According to LDA, trigonal Ga3 P1 Sb2 in P3m1 has an enthalpy of formation of -0.18 eV/atom. According to r²SCAN, cubic Ba1 F6 In1 Li1 Zn1 in F-43m has a volume of 13.5 Å3/atom. At the r2SCAN+U level, monoclinic Ag1 Co1 O6 Te1 in Cc shows a formation energy relative to the convex hull of 58 meV/atom, a calculated density of 6.21 g/cc and an E_form (SOC) of -0.837 eV/atom. At the PET-OMat-S (machine-learned potential) level, tetragonal S2 Se1 Te1 Zn4 in P-4m2 shows a polycrystalline shear modulus in the Voigt-Reuss-Hill approximation of 27.06 GPa, an isotropic Young's modulus in the Voigt–Reuss–Hill (VRH) scheme of 70.00 GPa, a C11 of 102.9 GPa, a C12 of 22.74 GPa, a C13 of 44.86 GPa and a C33 of 78.23 GPa. At the r²SCAN level, cubic Rh1 S1 Sb1 in P213 shows a high-frequency edge of the phonon DOS of 347 cm-1, a first moment of the normalized phonon density of states of 213 cm-1, a Debye temperature θD from the average phonon frequency of 409 K, a widest phononic band gap of 31 cm-1, an E_ZPE of 39.6 meV/atom and a constant-volume specific heat (Cv, 298 K) of 0.265 J g⁻¹ K⁻¹. According to r2SCAN+rVV10, rhombohedral Al4 Cd1 S1 Sb4 in R3m has a formation energy relative to the convex hull of 16 meV/atom, an E_coh per atom of 3.42 eV/atom, a calculated density of 4.33 g/cc and an E_form (SOC) of -0.362 eV/atom. At the r²SCAN level, triclinic F8 Na2 Pd1 Sn1 in P-1 shows an effective mass of electrons in the [1−10] direction of 2.2 m₀ and an effective mass of electrons at an angle of 2° to the crystallographic c axis of 12 m₀. According to r²SCAN, rhombohedral Mg1 O6 Se2 Tl2 in R-3m has a Vzz at the Se nucleus of -32.3 ×10²¹ V/m², an EFG asymmetry parameter η at the Se site of 0.00, a Vzz at the O nucleus of 13.7 ×10²¹ V/m², an EFG asymmetry parameter η at the O site of 0.01, an O NQCC (absolute value) of 8.45 MHz and a highest ν_NQR(O) of 2.54 MHz. At the r²SCAN level, tetragonal Cu1 Ga1 Ge2 Sr1 in I-4m2 shows an enthalpy of formation of -0.37 eV/atom. At the r²SCAN level, HP-Bi2O3 shows an elastic modulus c11 of 89.2 GPa, an elastic modulus c12 of 28.3 GPa, an elastic modulus c13 of 8.6 GPa, an elastic modulus c33 of 103 GPa, an elastic modulus c44 of 28.8 GPa and an elastic modulus c15 of 2.3 GPa. At the r²SCAN level, the (100) surface plane of monoclinic Au2 La5 in C2/c (top layer La, then Au) shows a direction-averaged surface stress (tensile positive) of 0.4 N/m. At the r2SCAN with the coupling to phonons level, rhombohedral P shows a Sommerfeld constant from r2SCAN with any spin-orbit coupling correction included of 0.48 mJ/(mol K²). According to r2SCAN+rVV10, triclinic Ba2 Ga1 S5 Y1 in P-1 has a modulus of rigidity of 25.2 GPa, an elastic modulus of 63.2 GPa, a Poisson's ratio ν of 0.26, a calculated density of 4.20 g/cc, a bulk modulus of elasticity of 42.7 GPa and a universal anisotropic index of 0.27. According to HSE, orthorhombic As1 In1 Se1 in Pnma has a calculated smallest valence-to-conduction band separation at the same k-point of 1.34 eV and a calculated band gap in the presence of spin-orbit coupling of 1.32 eV. At the r²SCAN level, tetragonal Ce2 Tc1 in I4/mmm shows a volume of 20.7 Å3/atom. According to r²SCAN, Mn2AlGa5 in C222 has a calculated density of 6.634 g/cc, an avg. NN distance rNN of 2.695 Å, a unit cell dimension a of 5.404 Å, a b-axis length of 8.312 Å, a lattice constant c of 5.410 Å and a mean nearest-neighbour (NN) distance of aluminum for a coordination number of 12 of 2.781 Å.